Computed values

crystal, symmetry, theory, result
Ba3SrMg2S4Br4, Amm2, GGA-PBEsol, unit cell volume 779.0 Å³; number of formula units Z 2; volume per atom 27.82 Å³
stannite-type Cu2ZnGeS4, -, r2SCAN meta-GGA, unit cell volume 296.3 Å³; number of atoms in the cell 16; volume per atom 18.52 Å³
GaSe, P-3m1, vdW-DF-cx, unit cell volume 98.08 Å³; number of atoms in the cell 4; volume per atom 24.52 Å³
Ca2LaFe2GaO8, Pm, r2SCAN meta-GGA, unit cell volume (Z = 2) 341.0 Å³
AgIn2AsSe2, I-4m2, r2SCAN+rVV10, unit cell volume 333.6 Å³; number of formula units Z 2; volume per atom 27.80 Å³
GaP, -, HSE06+D3, unit cell volume 157.9 Å³; number of atoms in the cell 8
Sr4Ti3GeO12, Im-3m, rev-vdW-DF2, unit cell volume 470.8 Å³; number of atoms in the cell 40
TaGe, I41md, GGA-PBE, unit cell volume 144.9 Å³; number of formula units Z 4; volume per atom 18.11 Å³
Ba2TiSnO6, Fm-3m, SevenNet-l3i5 (machine-learned potential), unit cell volume 555.7 Å³; number of atoms in the cell 40; volume per atom 13.89 Å³
Zr2Fe3Si, P63/mmc, r2SCAN meta-GGA, unit cell volume (Z = 2) 175.5 Å³
GeSi3O8, C2, optB88-vdW, unit cell volume 312.4 Å³; number of formula units Z 2
CuNbBr6, P1, r2SCAN+D4, unit cell volume 233.4 Å³; number of formula units Z 1
ordered Sr0.5Ca0.5InAlTe2Se2, P2, HSE06 hybrid DFT, unit cell volume 439.1 Å³; number of atoms in the cell 14
Hf2Mn3Ga, P63/mmc, r2SCAN meta-GGA, unit cell volume 171.9 Å³; number of atoms in the cell 12; volume per atom 14.32 Å³
ScRh6In5, Cmmm, r2SCAN meta-GGA, unit cell volume (24 atoms) 393.8 Å³
face-centered cubic Sn, -, GGA-PBEsol, unit cell volume (4 atoms) 105.9 Å³
Ta4WC5, R-3m, GGA-PBEsol, "unit cell volume (hexagonal axes, Z = 3) 324.6 Å³"
ordered LaAgZn0.5Hg0.5Ga2, C222, GAM, unit cell volume 445.9 Å³; number of atoms in the cell 20; volume per atom 22.29 Å³
BeV2O4, P21/c, r2SCAN+U, unit cell volume (Z = 4) 263.8 Å³
GePH6Cl, R3m, r2SCAN+D4, "unit cell volume (hexagonal axes, 27 atoms) 438.5 Å³"
HoPdGa2, Cmcm, r2SCAN meta-GGA, unit cell volume 288.8 Å³; number of atoms in the cell 16; volume per atom 18.05 Å³
BaSrBiTaO6, Cm, HSE06 hybrid DFT, unit cell volume 305.0 Å³; number of atoms in the cell 20
CdB2SiO6, R-3, SevenNet-0 (machine-learned potential), unit cell volume (hexagonal axes) 284.4 Å³; number of formula units Z 3
Cs6Cu3Cl10, C2, r2SCAN+rVV10, unit cell volume (38 atoms) 1099 Å³; volume per atom 28.91 Å³